First-principles data

[r2SCAN+rVV10] C2H4ONF (space group #2): magnitude of the N quadrupole coupling constant = 2.79 MHz, highest pure quadrupole resonance frequency of nitrogen = 2.33 MHz, V_zz at the F nucleus = 28.7 ×10²¹ V/m², F-site field-gradient asymmetry parameter = 0.02
[r2SCAN+rVV10] CsZnSnCl5 (space group #15): magnitude of the Zn quadrupole coupling constant = 4.01 MHz, highest pure quadrupole resonance frequency of zinc = 1.17 MHz, V_zz at the Sn nucleus = -10.8 ×10²¹ V/m², Sn-site field-gradient asymmetry parameter = 0.28
[r²SCAN] Ca2Pd3CuAl4 (space group #115): magnitude of the Cu quadrupole coupling constant = 18.2 MHz, highest pure quadrupole resonance frequency of copper = 9.11 MHz
[r²SCAN] LaCu4AsP2 (space group #129): magnitude of the Cu quadrupole coupling constant = 5.47 MHz, highest pure quadrupole resonance frequency of copper = 2.77 MHz, V_zz at the P nucleus = 8.11 ×10²¹ V/m², P-site field-gradient asymmetry parameter = 0.49